{"compound": "Ag6TiZr2Hf3", "space_group": "Cmm2", "method": "GGA-PBEsol", "unit-cell volume (24 atoms) [Å³]": 447.1}
{"compound": "Tl2TeBr6", "space_group": "P4/mnc", "method": "r2SCAN+rVV10", "cell volume V [Å³]": 582.3, "number of formula units Z": 2}
{"compound": "Ga2Zn2Ca", "space_group": "Fmmm", "method": "SOGGA", "cell volume V (20 atoms) [Å³]": 364.0}
{"compound": "BeCo3Ti3B2", "space_group": "P-62m", "method": "r²SCAN", "cell volume [Å³]": 94.59, "number of atoms in the cell": 9, "volume per atom [Å³]": 10.51}
{"compound": "TaPtSi", "space_group": "Cmcm", "method": "GGA-PBEsol", "conventional cell volume [Å³]": 180.9, "number of atoms in the cell": 12}
{"compound": "zinc-blende indium bismuthide", "method": "r²SCAN", "conventional cell volume [Å³]": 308.4, "number of atoms in the cell": 8}
{"compound": "AgIn", "space_group": "P-3m1", "method": "GGA-PBEsol", "unit cell volume (Z = 2) [Å³]": 82.18}
{"compound": "Al4NiCo5Ta2", "space_group": "I4/mmm", "method": "GGA-PBEsol", "unit cell volume [Å³]": 290.7, "number of formula units Z": 2, "volume per atom [Å³]": 12.11}
{"compound": "GaInS2", "space_group": "Pmn21", "method": "RPBE+D3", "unit cell volume [Å³]": 180.7, "number of formula units Z": 2}
{"compound": "Ir2Pd2S5", "space_group": "R-3m", "method": "r2SCAN+rVV10", "unit-cell volume (hexagonal axes, 27 atoms) [Å³]": 439.8}
{"compound": "WIn7Se20", "space_group": "P1", "method": "r2SCAN+rVV10", "volume of the conventional unit cell (28 atoms) [Å³]": 785.1}
{"compound": "PbSi4O9", "space_group": "P-6c2", "method": "MACE-MPA-0 (machine-learned potential)", "unit cell volume [Å³]": 346.4, "number of atoms in the cell": 28}
{"compound": "InZn3", "space_group": "I4/mmm", "method": "SOGGA", "unit cell volume (Z = 4) [Å³]": 265.3}
{"compound": "Zr2LaNaO6", "space_group": "Fm-3m", "method": "PET-MAD-S 1.6 (machine-learned potential)", "volume of the conventional unit cell [Å³]": 558.3, "number of formula units Z": 4, "volume per atom [Å³]": 13.96}
{"compound": "C5H6N4O3", "space_group": "P21/c", "method": "r2SCAN+rVV10", "conventional cell volume [Å³]": 612.0, "number of atoms in the cell": 72, "volume per atom [Å³]": 8.500}
{"compound": "lanthanum magnesium hexaaluminate", "space_group": "P63mc", "method": "HSE", "volume of the unit cell (Z = 2) [Å³]": 594.6, "volume per atom [Å³]": 9.290}